Computed values

SrCaZnAl (space group F-43m); DFT-r2SCAN; energy above hull 103 meV/atom; cohesive energy 2.40 eV/atom; states at Fermi level 0.61 per eV per atom; unenhanced Sommerfeld coefficient 5.76 mJ/(mol K²); density 3.28 g/cm³
TiRuFeAl (space group F-43m); PBEsol+DMFT; electronic heat capacity coefficient γ 16.636 mJ/(mol K²)
La3Ag3Au2 (space group P-62m); DFT-r2SCAN; energy above hull 49 meV/atom; cohesive energy 3.95 eV/atom; states at Fermi level 0.76 per eV per atom; unenhanced Sommerfeld coefficient 14.24 mJ/(mol K²); density 9.22 g/cm³; formation energy with spin-orbit coupling -0.554 eV/atom
CaB2O4 (space group P21/c); a learned potential, harmonic, on a structure that the potential relaxed and DFT didn't; ratio of the lowest phonon gap's upper edge to its lower (1 if there is no gap) by a learned potential 1; zero-point energy by a learned potential 112.8 meV per atom; vibrational entropy at 298 K by a learned potential 74.2 J/(mol K) [experiment: CaB2O4 (orthorhombic): standard entropy 105 J/(mol K) (298 K)]
PdZn7 (space group Fm-3m); DFT-r2SCAN; energy above hull 45 meV/atom; cohesive energy 1.97 eV/atom; states at Fermi level 0.20 per eV per atom; unenhanced Sommerfeld coefficient 3.84 mJ/(mol K²); density 8.42 g/cm³
ordered CdSnAs1.5P0.5 (space group C2); r2SCAN+rVV10; vibrational entropy (50 K) 25.6 J/(mol K); vibrational entropy (100 K) 60.8 J/(mol K); vibrational entropy (200 K) 114.8 J/(mol K); vibrational entropy (298 K) 151.2 J/(mol K); vibrational entropy (600 K) 218.8 J/(mol K); vibrational entropy (1000 K) 269.2 J/(mol K)
Y4Pd3Ga (space group Pmm2); DFT-r2SCAN; energy above hull 20 meV/atom; cohesive energy 4.81 eV/atom; states at Fermi level 0.64 per eV per atom; unenhanced Sommerfeld coefficient 12.00 mJ/(mol K²); density 6.81 g/cm³
Ba3IrZn2 (space group Pnma); DFT-r2SCAN; energy above hull 31 meV/atom; cohesive energy 2.96 eV/atom; states at Fermi level 0.77 per eV per atom; unenhanced Sommerfeld coefficient 10.92 mJ/(mol K²); density 5.95 g/cm³; formation energy with spin-orbit coupling -0.252 eV/atom